Calculated properties

Calculations on orthorhombic Lu$_{2}$SSe$_{2}$ [Immm] (+1% uniaxial deformation along [001]) with r²SCAN yield a maximum first-shell bond length around lutetium of 2.794 Å and an average transverse strain of -0.146 %.